## La2PtO4 (Cmce)
HSE06 hybrid DFT results
electronic dielectric constant: 5.31
refractive index (RI): 2.30
optical birefringence: 0.325
R (below Eg): 0.156
electronic polarizability αe: 15.0 Å³ per formula unit